crystal, space group, method, result
ZrMoN2, R-3m, GGA-PBE, "unit cell volume (hexagonal axes, Z = 3) 133.0 Å³; volume per atom 11.08 Å³"
CsBrCl, I4/mmm, r2SCAN+rVV10, unit cell volume (12 atoms) 475.9 Å³; volume per atom 39.66 Å³